compound; space group; method; remark; result
Cs2HgCl4; Pnma; r2SCANh; from a calculation that gave no moduli; "elastic constant C11 32.1 GPa; elastic constant C12 7.6 GPa; elastic constant C13 6.6 GPa; elastic constant C33 11.4 GPa; elastic constant C44 0.2 GPa; elastic constant C66 1.9 GPa"
MgRhCuAu; #216; r2SCAN; -; states at the Fermi level 0.22 per eV per atom